Crystal  Space group  Functional  Net magnetic moment [μB/formula unit]
zinc-blende CdS  F-43m, No. 216  r2SCANh  0.00